Computed values

Task: estimate the r²SCAN+SOC result for CB electrons in Ge$_{2}$As$_{2}$Te$_{5}$ (P$\bar{3}$m1) (remark: The undoped crystal's own electrons and holes change the coefficient by 10 μV/K or more up to 10¹⁸ per cm³ at 300 K, up to 10¹⁹ at 600 K and up to 10²⁰ at 900 K, and the second set's often at heavier doping and lower temperature too. Those values, of which some even have their sign reversed, hang on the gap, and on giving electrons and holes the same relaxation time. r2SCAN usually makes a gap too narrow. HSE06 gives these bands a gap of 0.37 eV).
Answer: peak τ-scaled power factor σS²/τ at 300 K under the constraint abs(S) ≥ 100 μV K⁻¹ 13 ×10¹⁰ W/(m K² s)

Q: What does PBEsol+SOC give for InAuPtPd (Pmmm)?
A: The λ$_{ep}$ is 0.12, the percentage of the electron-phonon coupling constant λ from the three lowest branches is 40 %, the SC transition temperature (Tc) is 0.00 K, the anisotropic T$_{c}$ is 0.00 K, the γ (with electron-phonon mass enhancement) is 1.8 mJ/(K² mol of formula units) and the D(E$_{F}$) including both spins is 0.17 per eV per atom.

Task: estimate the HSE06 hybrid DFT result for AlNaSi (P6$_{3}$/mmc).
Answer: calculated bandgap energy 0.80 eV
Experimentally, AlNaSi (P4/nmm) has a band gap of 0 eV (a metal, no gap).

Q: What does SevenNet-l3i5 (machine-learned potential) give for Zn$_{4}$Sr (I4/mmm)?
A: The lowest zone-center optical phonon frequency (negative if imaginary) is 68.25 cm^-1.

Q: What does HSE06 hybrid DFT give for WSrO$_{4}$ (Cmc2$_{1}$)?
A: The high-frequency dielectric constant is 4.27, the RI is 2.07, the birefringence magnitude is 0.147, the reflectivity below the band gap is 0.121 and the electronic polarisability is 10.1 Å³ per formula unit.
Experiment gives WSrO4 (scheelite, I41/a) a refractive index of 1.8947 (single crystal, at 589.3 nm, in the basal plane, minimum deviation prism).

Q: What does r²SCAN shifted to the HSE06 gap give for K$_{4}$O$_{5}$N$_{2}$ (Ccce)?
A: The calculated energy difference ΔE (absorption onset minus band gap) is 0.02 eV, the absorption threshold for vertical transitions at α = 10 μm⁻¹ is 6.36 eV, the α$_{dir}$(589 nm) is 2.4 per μm and the maximum theoretical PV efficiency for a 0.5-micrometer-thick absorber (direct absorption only) is 23.9 %.

Q: What does r²SCAN+rVV10 with HSE06 band edges give for Pnma GeSe (100) covered by Pnma YCuS$_{2}$ (001)?
A: The valence band offset of YCuS$_{2}$ with respect to GeSe is -1.06 eV and the conduction band offset of YCuS$_{2}$ with respect to GeSe is 0.26 eV.

Task: estimate the HSE06+SOC result for holes in Ba2La2ZnW2O12 (R-3).
Answer: Seebeck coefficient at 300 K and a carrier concentration of 1e+18 cm⁻³ 724 μV/K, Seebeck coefficient at 300 K and a carrier concentration of 1e+19 cm⁻³ 525 μV/K, Seebeck coefficient at 300 K and a carrier concentration of 1e+20 cm⁻³ 328 μV/K and Seebeck coefficient at 300 K and a carrier concentration of 1e+21 cm⁻³ 138 μV/K

Q: What does mBJ give for trigonal Se (P3121)?
A: The spectral reflectance at 589 nm is 28.87 %, the refractive index at 589 nm is 3.292, the imaginary part of the refractive index at 589 nm is 0.301, the refractive index at 193 nm is 1.882 and the imaginary part of the refractive index at 193 nm is 0.906.
Experiment gives it a refractive index of 2.737 (trigonal, single crystal, at 1150 nm, in the basal plane, 296 K).

Task: estimate the r²SCAN+rVV10 result for the I$\bar{4}$2d CuAlSe$_{2}$ (101)/P6$_{3}$/mmc K$_{3}$Bi (10$\bar{1}$0) interface.
Answer: work of separation 0.52 J m-2, shortest distance across the interface 2.70 Å and interfacial dipole 1.96 eV

Q: What does r²SCAN+U give for TaMn$_{2}$Ba$_{3}$O$_{9}$ (C2/m)?
A: The EFG V$_{zz}$ (Mn) is -1.93 ×10²¹ V/m², the quadrupole asymmetry parameter for manganese is 0.02, the absolute value of eQV_zz/h at the manganese nucleus is 15.4 MHz, the maximum manganese nuclear quadrupole resonance (NQR) frequency is 4.61 MHz, the EFG V$_{zz}$ (Ta) is -18.6 ×10²¹ V/m² and the quadrupole asymmetry parameter for tantalum is 0.06.

Q: What does r2SCAN meta-GGA give for Al$_{3}$Zn$_{2}$Ag (Cmc2$_{1}$)?
A: The 4d-projected local density of states at the Fermi level per eV per silver atom is 0.036, the 3d-projected local density of states at the Fermi level per eV per zinc atom is 0.010 and the 3p-projected local density of states at the Fermi level per eV per aluminum atom is 0.23.

Q: What does r2SCAN meta-GGA give for Ga$_{2}$IrSc$_{5}$ (I4/mcm)?
A: The formation energy from the elements is -0.65 eV/atom.

Task: estimate the r2SCAN meta-GGA result for Co2NiRh (I-4m2).
Answer: product of resistivity and electron mean free path along the least favourable axis 8.06 ×10⁻¹⁶ Ω m² and degree of transport spin polarisation 33 %

Task: estimate the r2SCAN meta-GGA result for Al$_{3}$NiHf$_{3}$Ge$_{2}$ (P$\bar{6}$2m).
Answer: DOS at the Fermi level 0.40 per eV per atom

Task: estimate the r²SCAN+rVV10 result for ordered NaIn$_{1.5}$Ga$_{0.5}$Br$_{3}$ (C2/m).
Answer: absolute value of eQV_zz/h at the gallium nucleus 7.21 MHz and maximum gallium nuclear quadrupole resonance (NQR) frequency 3.61 MHz

Q: What does r2SCAN meta-GGA give for ScZr2Ir (Immm)?
A: The CIE 1976 lightness is 80, the a* is -2, the CIELAB b* is 3 and the C*$_{ab}$ is 4.

Q: What does optB88-vdW give for AlPdO$_{2}$ (R$\bar{3}$m)?
A: The calculated bandgap energy is 0.00 eV.

Q: What does r2SCAN meta-GGA give for PtRh$_{5}$Fe$_{2}$ (I4/mmm)?
A: The Fe-projected spin moment magnitude from a calculation with spin-orbit coupling is 3.40 μ_B, the Rh-projected spin moment magnitude from a calculation with spin-orbit coupling is 0.35 μ_B, the Pt-projected spin moment magnitude from a calculation with spin-orbit coupling is 0.16 μ_B and the total spin moment M$_{spin}$ with spin–orbit coupling (SOC) is 8.33 μB per formula unit.

Task: estimate the r²SCAN+rVV10 result for the Fm$\bar{3}$m Al (111)/Fm$\bar{3}$m HfO$_{2}$ (111) interface.
Answer: shortest distance across the interface 1.90 Å and interfacial dipole 0.313 eV

Task: estimate the r²SCAN+rVV10 result for PbLiCsCl$_{4}$ (P2$_{1}$/m).
Answer: calculated direct band gap with SOC 3.81 eV

Task: estimate the r²SCAN+rVV10 result for the MgCa$_{3}$Te$_{4}$ (201) surface (Cmmm) (terminated by Te over Ca$_{3}$MgTe$_{2}$).
Answer: E$_{surf}$ 0.43 J m-2

Task: estimate the r2SCAN meta-GGA result for ErK$_{3}$Sb$_{2}$O$_{6}$ (P$\bar{3}$m1).
Answer: Sb–O nearest-neighbor distance 1.93 Å, Er–O nearest-neighbor distance 2.23 Å and K–O nearest-neighbor distance 2.84 Å

Q: What does r²SCAN+rVV10 give for CaB3O3(OH)5·H2O (P-1)?
A: The H–O nearest-neighbor distance is 0.97 Å, the B–O nearest-neighbor distance is 1.36 Å and the Ca–O nearest-neighbor distance is 2.37 Å.